We ran DFT (r2SCAN) on the (10-17) facet of rhombohedral SrLa2Si2S2 [R-3m, No. 166] and found that its work function φ is 2.63 eV.
When T′-phase samarium cuprate is calculated with r2SCAN+U (remark: 4f levels left out), the E_hull is 0.0 meV per atom, the theoretical density is 7.75 g/cc and the total magnetic moment μ_tot excluding 4f electrons is 0.00 μB per formula unit.
When trigonal PdAgSn2 [P-3m1, No. 164] is calculated with DFT (r2SCAN), the unscreened free-carrier plasma energy ħω_p is 6.98 eV, the smallest eigenvalue of the unscreened plasma frequency tensor is 5.76 eV, the energy of the lowest-lying plasmon is 12.72 eV, the Q_LSP (−ε′/ε″) at 633 nm is 1.3, the solar energy absorption of an opaque layer is 24 % and the visible light transmittance of a 10 nm film is 26 %.
When monoclinic BaSnTe2 [P21/c, No. 14] is calculated with r2SCAN+rVV10, the average Bader charge of Ba is 1.40 e, the average Bader charge of Sn is 0.56 e and the average Bader charge of Te is -0.98 e.
We ran DFT (r2SCAN) on tetragonal MnRh5Ga4 [P4/mmm, No. 123] and found that its CIELAB lightness is 76, its colour parameter a* is -1, its b* (CIELAB color) is 3 and its CIELAB chroma C* is 3.
We ran DFT (r2SCAN) on tetragonal neodymium arsenate [I41/a, No. 88] (600 K) and found that its median phonon mean free path for heat conduction is 18 nm, its median vg of heat-carrying phonons is 3.0 km s⁻¹ and its median relaxation time τ of the heat carriers is 4.8 ps.
We ran DFT (r2SCAN) on amorphous Si67Zr18Al15 oxide (remark: a learned potential made the glass) and found that its static dielectric constant is 5.837.
When tetragonal LaNiCuGaSn [P4/nmm, No. 129] is calculated with DFT (r2SCAN), the 450 nm reflectance is 44 %, the 550 nm reflectance is 45 %, the 633 nm reflectance is 53 % and the 650 nm reflectance is 55 %.
We ran DFT (r2SCAN) on monoclinic La2ScAl [P21/m, No. 11] and found that its electric field gradient Vzz at Sc is -1.46 ×10²¹ V/m², its scandium electric field gradient (EFG) asymmetry parameter is 0.09, its Sc quadrupolar coupling magnitude is 7.77 MHz, its max. NQR freq. (Sc) is 1.66 MHz, its electric field gradient Vzz at Al is 0.62 ×10²¹ V/m² and its aluminum electric field gradient (EFG) asymmetry parameter is 0.65.
When TlP [F-43m] (temperature: 300, mass of: P, mass: 204.4) is calculated with Boltzmann equation in r2SCAN, with P's mass set to 204.4 (remark: without scattering by electrons; metallic, and in good metals electrons carry most of the heat; the lattice part leaves out scattering by electrons, so may be too high), the orientation-averaged phonon thermal conductivity at 300 K from the Boltzmann transport equation using r²SCAN and a modified mass for one element is 9.48 W m-1 K-1, the lattice thermal conductivity along the most conductive direction at 300 K (BTE, r2SCAN, atomic mass of one element changed) is 9.48 W m-1 K-1, the smallest principal component of the lattice thermal conductivity tensor at 300 K from the Boltzmann transport equation with r²SCAN and a modified mass for one element is 9.48 W m-1 K-1, the lattice thermal conductivity anisotropy κ_max/κ_min at 300 K with one element's mass changed (BTE, r2SCAN) is 1.00, the direction-averaged κL at 300 K without isotope scattering (r2SCAN phonon BTE, modified atomic mass for one element) is 9.50 W m-1 K-1 and the a-axis lattice thermal conductivity κ_lat at 300 K with mass substitution on one element (r2SCAN, phonon BTE) is 9.48 W m-1 K-1.
When Mg3Au2Zn9 [Immm] is calculated with DFT (r2SCAN), the hyperbolic bandwidth is 0.00 eV and the interband ε2 averaged over 800–2500 nm is 59.
We ran hybrid DFT (HSE06) on Li2(OH)Cl [Pnma] and found that its calculated band gap is 6.89 eV.
When free carriers (electrons) in monoclinic Bi3ScO6 [P21/c, No. 14] is calculated with r2SCAN + SOC, the (PF/τ)_max (300 K, abs(S) ≥ 100 μV/K) is 3.0 ×10¹⁰ W/(m K² s).
When holes in orthorhombic CuCoSnS4 [Imma, No. 74] is calculated with r2SCAN + SOC (remark: The undoped crystal's own electrons and holes change the coefficient by 10 μV/K or more up to 10¹⁹ per cm³ at 600 K and up to 10²⁰ at 900 K, and the second set's often at heavier doping and lower temperature too. Those values, of which some even have their sign reversed, hang on the gap, and on giving electrons and holes the same relaxation time. r2SCAN usually makes a gap too narrow), the peak thermoelectric power factor per relaxation time at 300 K is 18 ×10¹⁰ W/(m K² s), the peak thermoelectric power factor per relaxation time at 600 K is 45 ×10¹⁰ W/(m K² s) and the peak thermoelectric power factor per relaxation time at 900 K is 59 ×10¹⁰ W/(m K² s).
When double perovskite Mn2FeReO6 is calculated with DFT (r2SCAN), the mean atomic volume is 10.4 Å^3/atom.
When triclinic CsPuBr2Cl6 [P-1, No. 2] is calculated with r2SCAN+rVV10, the electron effective mass for density of states calculations is 21 m₀, the effective density of states for electrons at T = 300 K is 2.4e+21 per cm³, the CB1–CB2 separation within the CBM spin channel is 0.18 eV, the energy distance to the bottom of the conduction band of opposite spin is 0.56 eV, the hole effective mass is 5.4 m₀ and the density of states effective mass of holes is 3.8 m₀.
When monoclinic RbLiWS4 [P21/m, No. 11] is calculated with r2SCAN+rVV10, the E_hull is 62 meV per atom, the cohesive energy is 4.35 eV/atom, the theoretical density is 3.62 g/cc and the energy of formation including the spin-orbit interaction is -1.034 eV/atom.
When TiSnO4 [Cmmm] is calculated with DFT (r2SCAN), the E_hull is 25 meV per atom, the cohesive energy is 5.79 eV/atom, the theoretical density is 5.67 g/cc and the energy of formation including the spin-orbit interaction is -2.569 eV/atom.
We ran DFT (r2SCAN) on cubic La5Mg2Ru3 [I213, No. 199] and found that its bulk modulus is 56 GPa.
When rhombohedral ScSbIn2O6 [R3, No. 146] (SL with (m, n) = (1, 1)) is calculated with vdW-DF-cx, the formation energy is -2.14 eV/atom.
We ran DFT (r2SCAN) on tetragonal TaVMo6 [P4/mmm, No. 123] and found that its mean Ta Bader volume is 14.8 Å3, its mean V Bader volume is 11.0 Å3 and its mean Mo Bader volume is 16.5 Å3.
When orthorhombic LaYGa2 [Amm2, No. 38] is calculated with DFT (r2SCAN), the worst-axis ρ0λ is 31.3 ×10⁻¹⁶ Ω m².
When monoclinic BaBiF5 [C2/c, No. 15] is calculated with DFT (r2SCAN), the shear elastic modulus is 23.2 GPa, the elastic modulus is 62.8 GPa, the ν is 0.35, the theoretical density is 6.60 g/cc, the bulk modulus under hydrostatic loading is 69.9 GPa and the universal elastic anisotropy index is 2.5.
We ran r2SCAN+U on orthorhombic CuNiAuO4 [Imma, No. 74] and found that its magnetic moment on the copper atom is -0.05 μ_B, its magnetic moment on the nickel atom is 1.64 μ_B and its magnetic moment on the gold atom is 0.05 μ_B.
When monoclinic YInS3 [P21/m, No. 11] is calculated with r2SCANh, the net magnetic moment μ is 0.00 Bohr magnetons per atom.
We ran r2SCAN+rVV10 on monolayer GaS on TiN(110) (remark: the sheet didn't stay whole) and found that its work of separation without relaxation is 1.76 J m⁻², its sheet-to-surface distance is 2.36 angstrom, its work function Φ of the contact is 3.10 eV and its vacuum level shift on adding the 2D layer is 1.46 eV.
When the a-HfSiO4–crystalline HfTaC2 interface, with 4.5 interfacial O atoms per nm² is calculated with r2SCAN with HSE06 band edges (remark: a learned potential made the glass; doubtful), the EF − Ev at the interface is 4.688 eV.
We ran DFT (r2SCAN) on rhombohedral K2CeW3O12 [R-3m, No. 166] and found that its n(K 3p) per atom summed over filled states is 6.0, its normalized first moment of the occupied K 3p projected density of states about the VBM is -12.15 eV, its n(Ce 5d) per atom summed over filled states is 1.4, its normalized first moment of the occupied Ce 5d projected density of states about the VBM is -2.72 eV, its n(Ce 4f) per atom summed over filled states is 0.9 and its normalized first moment of the occupied Ce 4f projected density of states about the VBM is -1.25 eV.
When V(110) on HfO2(101) (tetragonal zirconia structure) is calculated with r2SCAN+rVV10 (remark: this method failed a lab check: a work of adhesion's change between two substrates), the interfacial work of separation is 2.55 J m⁻², the W_adh (upper limit 2 × metal surface energy) is 2.55 J m⁻² and the equilibrium contact angle is 97.3 °.
We ran r2SCAN with HSE06 band edges on substitutional titanium on the aluminum site (Ti_Al) in orthorhombic Sr2Al2O5 [Ima2, No. 46] (Wyckoff site 4a, (x, y, z) = (0, 0, 0.5), atomic chemical potentials minimizing the defect formation energy) (remark: further charges may be stable) and found that its E_f(q = +1, EF = E_VBM) is -3.28 eV, its E_f(q = 0, EF = E_VBM) is 0.14 eV and its E_f(q = -1, EF = E_VBM) is 4.61 eV.
We ran DFT (r2SCAN) on tetragonal CoPd2Al3 [P4/mmm, No. 123] and found that its mean Co Bader volume is 18.6 Å3, its mean Pd Bader volume is 21.3 Å3 and its mean Al Bader volume is 6.3 Å3.
When the (001) facet of tetragonal aluminum thiophosphate [P-42c, No. 112] (terminated by 2 S over AlP, from the bulk band edges) is calculated with hybrid DFT (HSE06), the surface ionization energy is 6.87 eV.